Computed values

DFT (LDA) gives K₂Rb₂SeTe in R3m a volume of the unit cell (hexagonal axes) of 734.2 Å³ and a number of formula units Z of 3. DFT (PBEsol) predicts that Cu2CoSnS4 in I-42m (remark: not the ground state) has a unit-cell volume of 298.0 Å³ and a number of atoms in the cell of 16.